Calculated properties

Formula & Space group & System & Theory & Remark & Result \\
\hline
orthorhombic GaAm$_2$SbO$_7$ & Imma & - & r2SCAN meta-GGA & - & atomic volume 13 A^3/atom \\
V$_4$AlC$_3$ MAX phase & - & - & r2SCAN meta-GGA & - & V$_{zz}$ at the Al nucleus -3.52 ×10²¹ V/m²; η$_Q$(Al) 0.00; magnitude of e²qQ/h at the Al site 12.5 MHz; highest-frequency Al NQR line 3.74 MHz \\
hexagonal AcPtP & P6$_3$/mmc & - & r2SCAN meta-GGA & - & calculated electronic band gap 0.0 eV \\
rhombohedral bismuth(III) sulfide & R$\bar{3}$c & - & r2SCAN + SOC & The undoped crystal's own electrons and holes change the coefficient by 10 μV/K or more up to 10¹⁸ per cm³ at 600 K and up to 10¹⁹ at 900 K, and the second set's often at heavier doping and lower temperature too. Those values hang on the gap, and on giving electrons and holes the same relaxation time. r2SCAN usually makes a gap too narrow. HSE06 gives these bands a gap of 0.86 eV & intrinsic thermopower at 600 K 280 μV K⁻¹; intrinsic thermopower at 900 K 176 μV K⁻¹ \\
KNiPO4·H2O & Pmn21 & - & r2SCAN+U & - & net spin moment 0.0 Bohr magnetons per atom \\
monoclinic RbTiI$_3$ & C2/m & - & HSE06 hybrid DFT & - & size of the largest magnetic moment inside any titanium atomic sphere 1.71 μ_B \\
orthorhombic Y$_2$CoCuGe$_4$ & Amm2 & - & r2SCAN meta-GGA & metallic, and in good metals electrons carry most of the heat & B/G 2.45; longitudinal elastic wave velocity (v$_l$) 4.86 km s⁻¹; transverse sound velocity 2.50 km s⁻¹; Debye-averaged speed of sound 2.80 km s⁻¹; Debye characteristic temperature 318 K; glass limit of κ$_{lat}$ 0.80 W m⁻¹ K⁻¹ \\
triclinic C$_{18}$H$_{12}$F$_4$MnN$_2$O$_6$ & P$\bar{1}$ & - & r2SCAN+rVV10 & - & stiffness matrix element C$_{44}$ 33.5 GPa; stiffness matrix element C$_{55}$ 8.7 GPa; stiffness matrix element C$_{66}$ 10.4 GPa; stiffness matrix element C$_{14}$ 2.5 GPa; stiffness matrix element C$_{15}$ 0.0 GPa; stiffness matrix element C$_{16}$ 3.8 GPa \\
tetragonal Cu$_2$InGaS$_4$ & I$\bar{4}$2m & - & r2SCAN meta-GGA & - & stiffness matrix element C$_{11}$ 108 GPa; stiffness matrix element C$_{12}$ 70.7 GPa; stiffness matrix element C$_{13}$ 65.9 GPa; stiffness matrix element C$_{33}$ 104 GPa; stiffness matrix element C$_{44}$ 44.1 GPa; stiffness matrix element C$_{66}$ 48.4 GPa \\
hexagonal Li$_2$NbH$_6$ & P$\bar{6}$2m & - & r2SCAN meta-GGA & - & formation energy per atom -0.3 eV per atom \\
Pd2Zn3In & P6/mmm & - & r2SCAN meta-GGA & - & g(E$_F$) 0.36 per eV per atom \\
rhombohedral MgCdSeS & R3m & - & r2SCAN+rVV10 & - & V$_{zz}$ at the Se nucleus -2.29 ×10²¹ V/m²; η$_Q$(Se) 0.00; V$_{zz}$ at the S nucleus 2.38 ×10²¹ V/m²; η$_Q$(S) 0.00; magnitude of e²qQ/h at the S site 3.99 MHz; highest-frequency S NQR line 1.99 MHz \\
triclinic (CH$_3$NH$_3$)$_2$AgRuCl$_6$ & P$\bar{1}$ & - & r2SCAN+rVV10 & - & splitting between the top valence band and the next same-spin band 0.05 eV \\
tetragonal PdK$_{2}$RbF$_{5}$ & #127 & negative charge carriers (e⁻) & r2SCAN + SOC & The electrons are so heavy that they may hop rather than move in bands, which the calculation assumes & Seebeck coefficient α for a doping density of 1e+18/cm³ at 300 K -811 μV K⁻¹; Seebeck coefficient α for a doping density of 1e+19/cm³ at 300 K -613 μV K⁻¹; Seebeck coefficient α for a doping density of 1e+20/cm³ at 300 K -414 μV K⁻¹; Seebeck coefficient α for a doping density of 1e+21/cm³ at 300 K -209 μV K⁻¹ \\
triclinic CeHf$_7$O$_{16}$ & P1 & - & r2SCAN meta-GGA & - & Ce rms displacement from equilibrium along a, ⟨u_a²⟩^(1/2), at 298 K 0.062 Å; b-axis RMS displacement of Ce at 298 K 0.052 Å; 298 K rms displacement ⟨u_c²⟩^(1/2) of cerium atoms 0.061 Å; Hf rms displacement from equilibrium along a, ⟨u_a²⟩^(1/2), at 298 K 0.055 Å; b-axis RMS displacement of Hf at 298 K 0.056 Å; 298 K rms displacement ⟨u_c²⟩^(1/2) of hafnium atoms 0.055 Å \\
CuSeO3 & P-1 & - & r2SCAN+U & - & average partial charge on copper by Bader partitioning 1.28 e; average partial charge on selenium by Bader partitioning 2.08 e; average partial charge on oxygen by Bader partitioning -1.12 e \\